We ran DFT (r2SCAN) on GdSeO$_3$Br (Pnma) and found that its volume of the unit cell is 481.2 Å³ and its number of atoms in the cell is 24.

When Pb$_2$Na$_2$S$_3$ (C2/m) is calculated with DFT-PBEsol, the cell volume (14 atoms) is 395.5 Å³ and the volume per atom is 28.25 Å³.

When GdLiSe$_2$ (R-3m) is calculated with PET-OMat-S (machine-learned potential), the unit-cell volume (hexagonal axes) is 287.1 Å³ and the number of formula units Z is 3.

We ran DFT (r2SCAN) on Tm$_4$Pb$_3$O$_9$ (R3) and found that its unit cell volume (hexagonal axes, 48 atoms) is 750.2 Å³.

When Ni3AgAs3 (Pm) is calculated with r²SCAN+rVV10, the cell volume V (70 atoms) is 1021 Å³ and the volume per atom is 14.59 Å³.

We ran HSEsol on GaHg$_2$AgTe$_4$ (I-42m) and found that its unit-cell volume is 508.3 Å³ and its number of atoms in the cell is 16.

When Bi3SbSeTe5 (Pm) is calculated with MACE-MPA-0+D3(BJ) (machine-learned potential), the unit cell volume is 324.2 Å³, the number of formula units Z is 1 and the volume per atom is 32.42 Å³.

When USr$_2$Tl$_3$Se$_6$ (C2/m) is calculated with r²SCAN+rVV10, the unit cell volume (Z = 2) is 737.5 Å³.